Simulation summary

Formula & Symmetry & Method & Remark & Result \\
\hline
Lu$_2$SnO & P4/nmm, tetragonal & r²SCAN+rVV10 & - & volume of the conventional unit cell (8 atoms) 162.1 Å³ \\
GaNbO$_4$ & C2/m, monoclinic & SevenNet-0+D3(BJ) (machine-learned potential) & - & volume of the conventional unit cell (Z = 4) 307.5 Å³; volume per atom 12.81 Å³ \\
Cs$_2$CdAsH & P2$_1$/m, monoclinic & r2SCAN & - & volume of the conventional unit cell (10 atoms) 348.9 Å³; volume per atom 34.89 Å³ \\
HfAuLi2 & F-43m & LDA & - & volume of the conventional unit cell 251.6 Å³; number of atoms in the cell 16 \\
Ga$_2$Al$_3$P$_5$ & Cm, monoclinic & SevenNet-l3i5 (machine-learned potential) & - & volume of the conventional unit cell 415.7 Å³; number of formula units Z 2 \\
Nb$_3$W$_2$ & R$\bar{3}$m, rhombohedral & HSE06 & - & volume of the conventional unit cell (hexagonal axes, 15 atoms) 253.3 Å³ \\
In3Ga4P4As3 & R3m & PET-MAD-S 1.6 (machine-learned potential) & - & volume of the conventional unit cell (hexagonal axes) 992.8 Å³; number of formula units Z 3; volume per atom 23.64 Å³ \\
Sc$_3$PdAl$_3$Si$_2$ & P$\bar{6}$2m, hexagonal & vdW-DF2 & - & volume of the conventional unit cell 161.2 Å³; number of formula units Z 1 \\
CsRbV$_2$N$_4$ & F$\bar{4}$3m, cubic & SevenNet-0 (machine-learned potential) & - & volume of the conventional unit cell 583.9 Å³; number of atoms in the cell 32 \\
Al$_3$InN$_4$ & Pm$\bar{3}$m, cubic & PBE & - & volume of the conventional unit cell 78.63 Å³; number of formula units Z 1; volume per atom 9.829 Å³ \\
ZrPt5Al & P4/mmm & PBEsol & - & volume of the conventional unit cell 111.9 Å³; number of formula units Z 1; volume per atom 15.99 Å³ \\
CrAl & P4/nmm & MACE-MPA-0 (machine-learned potential) & - & volume of the conventional unit cell 52.84 Å³; number of formula units Z 2 \\
Ag2In2Te3S & C2 & PBEsol & - & volume of the conventional unit cell 486.7 Å³; number of formula units Z 2; volume per atom 30.42 Å³ \\
Rb$_2$ZnCl$_4$ & I4/mmm, tetragonal & PBEsol & - & volume of the conventional unit cell 387.2 Å³; number of formula units Z 2; volume per atom 27.66 Å³ \\
Ca$_2$InSbO$_6$ & R3, rhombohedral & PBEsol & - & volume of the conventional unit cell (hexagonal axes) 384.9 Å³; number of formula units Z 3 \\
BeGeN$_2$ & I$\bar{4}$2d, tetragonal & SevenNet-0 (machine-learned potential) & - & volume of the conventional unit cell (16 atoms) 149.7 Å³ \\
BeLiAgGeS₄ & I4̄ & PBEsol & - & volume of the conventional unit cell (Z = 2) 296.3 Å³ \\
Co$_3$Pt$_4$Cu & P4/mmm, tetragonal & HSE06 & - & volume of the conventional unit cell (8 atoms) 112.5 Å³ \\
Ag2HgSiS3Te & Cm & PET-MAD-S 1.6 (machine-learned potential) & - & volume of the conventional unit cell (Z = 2) 387.6 Å³ \\
Cr$_2$MnRuN & Amm2, orthorhombic & r2SCAN & - & volume of the conventional unit cell 117.9 Å³; number of formula units Z 2 \\
MnFeB$_2$ & P2$_1$/m, monoclinic & r2SCAN & - & volume of the conventional unit cell (8 atoms) 66.00 Å³; volume per atom 8.250 Å³ \\
Sn2PN3 & P21 & r2SCAN & - & volume of the conventional unit cell 161.6 Å³; number of formula units Z 2 \\
Zr$_2$SeS & P$\bar{3}$m1, trigonal & r²SCAN+rVV10 & - & volume of the conventional unit cell (16 atoms) 298.5 Å³ \\
BaCaSb & I4/mmm, tetragonal & r²SCAN+rVV10 & - & volume of the conventional unit cell 446.6 Å³; number of atoms in the cell 12 \\
AsCl$_5$ & Pmmn, orthorhombic & r²SCAN+rVV10 & - & volume of the conventional unit cell 328.4 Å³; number of formula units Z 2 \\
La3Te4 & I-43d & rVV10 & - & volume of the conventional unit cell 939.1 Å³; number of formula units Z 4; volume per atom 33.54 Å³ \\
PtIn4 & Im-3m & PET-OMat-S (machine-learned potential) & - & volume of the conventional unit cell 263.6 Å³; number of formula units Z 2; volume per atom 26.36 Å³ \\
β-Sn & I41/amd & LDA & - & volume of the conventional unit cell 104.2 Å³; number of atoms in the cell 4 \\
PbCd$_3$Zn$_2$Se$_6$ & Cm, monoclinic & WC & - & volume of the conventional unit cell (Z = 2) 646.5 Å³ \\
Ag4V2O7 & Pbca & revPBE & it relaxed far from the starting structure & volume of the conventional unit cell 4123 Å³; number of formula units Z 16 \\
TbZnSn$_2$ & P4/nmm, tetragonal & PBEsol & - & volume of the conventional unit cell (8 atoms) 178.7 Å³ \\
TiNb$_2$Al$_2$ & P4/mbm, tetragonal & PBEsol & - & volume of the conventional unit cell (Z = 2) 167.1 Å³ \\